According to PBEsol, Ba3Ga4Ge2 in C2/m has an average volume per atom of 28 Å^3/atom. According to r²SCAN+rVV10, RbAs₄O₆I in P6/mmm, no. 191 has a 4p-projected electron count per Rb site in the occupied bands of 6.0, a mean energy of the filled rubidium 4p states measured from the valence band edge of -9.53 eV, a 4s-projected electron count per As site in the occupied bands of 1.4, a mean energy of the filled arsenic 4s states measured from the valence band edge of -7.94 eV, a 4p-projected electron count per As site in the occupied bands of 1.8 and a mean energy of the filled arsenic 4p states measured from the valence band edge of -4.92 eV. According to r2SCAN, K₂CdP₂O₇ in C2/c, no. 15 has an elastic modulus c44 of 23.9 GPa, an elastic modulus c55 of 26.4 GPa, an elastic modulus c66 of 27.7 GPa, an elastic modulus c15 of -6.8 GPa, an elastic modulus c25 of 3.9 GPa and an elastic modulus c35 of -1.1 GPa. According to r2SCAN, BaAu2SnTe2Se2 in C2 has a wavenumber of the lowest-lying optical phonon at the Brillouin zone centre (negative if imaginary) of 26.73 cm⁻¹. At the PBEsol level, Sn₄SO₇ in R3, no. 146 shows a median energy of optical transitions of 5.217 eV and an energy relative to the composition-weighted average of SnO₂ and SnS₂ in their Pa3̄ forms of 123.3 meV atom⁻¹. At the r2SCAN level, InRhVO₆ in P1̄, no. 2 shows a heat of formation of -1.8 eV atom⁻¹. At the r2SCAN level, Hf₃ZrN in Immm, no. 71 shows a DOS at E_F with SOC of 0.90 per eV per atom and a cohesive energy per atom with spin-orbit coupling (SOC) of 6.42 eV atom⁻¹. At the r²SCAN + SOC level, holes in Cs₃ZnCl₅ in I4/mcm, no. 140 (remark: The holes are so heavy that they may hop rather than move in bands, which the calculation assumes) shows an absolute Seebeck coefficient S(T = 300 K) at doping level N = 1e+18 cm⁻³ of 765 uV/K, an absolute Seebeck coefficient S(T = 300 K) at doping level N = 1e+19 cm⁻³ of 567 uV/K, an absolute Seebeck coefficient S(T = 300 K) at doping level N = 1e+20 cm⁻³ of 369 uV/K and an absolute Seebeck coefficient S(T = 300 K) at doping level N = 1e+21 cm⁻³ of 171 uV/K.